DFT results

Q: What does r2SCAN+U, scaled to measurement give for CaLuGaO4 [Pnma]?
A: The r²SCAN+U emission energy Eem of Mn²⁺ is 1.75 eV.

Q: What does r2SCAN+U, scaled to measurement give for rutile MgF2?
A: The r²SCAN+U emission energy Eem of Mn²⁺ is 2.05 eV.